DFT results

Within r²SCAN, La2CoCu in P4/mmm is found to have a unit cell volume of 94.16 Å³ and a number of atoms in the cell of 4.